{"compound": "tetragonal VInSi2S2", "space_group": "#99", "method": "GGA-PBE", "unit-cell volume (Z = 1) [Å³]": 100.9}
{"compound": "Hf2VSi2Ge", "space_group": "Cmmm", "method": "PET-OMat-S (machine-learned potential)", "unit-cell volume [Å³]": 199.0, "number of formula units Z": 2, "volume per atom [Å³]": 16.58}
{"compound": "triclinic Ag16Cu8OsO32P7", "space_group": "#1", "method": "r²SCAN", "unit-cell volume (Z = 1) [Å³]": 823.0}
{"compound": "orthorhombic MgNaF3", "space_group": "#62", "method": "optB86b-vdW", "cell volume [Å³]": 228.2, "number of atoms in the cell": 20}
{"compound": "rhombohedral GaAu2Sb", "space_group": "#160", "method": "r²SCAN-L", "cell volume (hexagonal axes) [Å³]": 263.0, "number of atoms in the cell": 12}
{"compound": "pyrochlore-type In2Si2O7", "method": "PBE+SOC", "cell volume V (88 atoms) [Å³]": 867.6, "volume per atom [Å³]": 9.859}
{"compound": "cubic CsO4Cl", "method": "DFT-LDA", "unit cell volume (24 atoms) [Å³]": 433.2}
{"compound": "Sc3CoC4", "space_group": "Immm", "method": "GGA-PBE", "volume of the unit cell [Å³]": 177.7, "number of formula units Z": 2}
{"compound": "monoclinic GeTaO3", "space_group": "#5", "method": "r²SCAN", "unit cell volume [Å³]": 313.3, "number of atoms in the cell": 20, "volume per atom [Å³]": 15.67}
{"compound": "Zn2NCl", "space_group": "Pna21", "method": "r²SCAN", "conventional cell volume (Z = 4) [Å³]": 271.0}
{"compound": "hexagonal In3Ir2Ta3", "space_group": "#189", "method": "MS2", "volume of the conventional unit cell [Å³]": 143.2, "number of atoms in the cell": 8, "volume per atom [Å³]": 17.90}
{"compound": "C20H14F2N2", "space_group": "P21/c", "method": "r²SCAN+rVV10", "cell volume [Å³]": 736.4, "number of atoms in the cell": 76}
{"compound": "CrFeZnO4 spinel", "space_group": "#74", "method": "r²SCAN+U", "unit-cell volume [Å³]": 295.1, "number of formula units Z": 4}
{"compound": "hexagonal Tl3Ru2Ti3", "space_group": "#189", "method": "MACE-MPA-0 (machine-learned potential)", "unit cell volume (Z = 1) [Å³]": 145.4}
{"compound": "triclinic C15H10ClFO2S", "space_group": "#2", "method": "r²SCAN+rVV10", "unit cell volume [Å³]": 625.8, "number of atoms in the cell": 60}
{"compound": "vacancy-ordered double perovskite Rb2TeBr6", "space_group": "Fm-3m", "method": "GGA-PBE", "cell volume V [Å³]": 1367, "number of formula units Z": 4}